ordered Cs₁.₅Rb₀.₅ZnSn (Pm); r²SCAN; EFG tensor eigenvalue Vzz for Rb: 0.95 ×10²¹ V/m²; EFG asymmetry parameter η at the Rb site: 0.68; size of the Rb NMR quadrupolar coupling CQ: 3.07 MHz; frequency of the uppermost Rb NQR line: 1.65 MHz; EFG tensor eigenvalue Vzz for Zn: -13.0 ×10²¹ V/m²; EFG asymmetry parameter η at the Zn site: 0.34
Cu₂Ga₈Ir (C2/m); r²SCAN; EFG tensor eigenvalue Vzz for Cu: -0.22 ×10²¹ V/m²; size of the Cu NMR quadrupolar coupling CQ: 1.16 MHz; frequency of the uppermost Cu NQR line: 0.628 MHz